Calculations on Au3Sn2Bi (space group P21/m) with r²SCAN yield a L* (CIELAB colour) of 92, a CIELAB a* of 0.00, a CIELAB b* of 0.00 and a chroma C* of 1.